Calculated properties

According to GW (G0W0 from HSE06), AgCuGeSe₃ (space group Cc) has a quasiparticle renormalization factor Z at the VBM of 0.71 and a CBM quasiparticle weight Z of 0.74. According to GW (G0W0 from r²SCAN), AgCuInGaSe₄ (space group I4̄) has a quasiparticle renormalization factor Z at the VBM of 0.68 and a CBM quasiparticle weight Z of 0.74.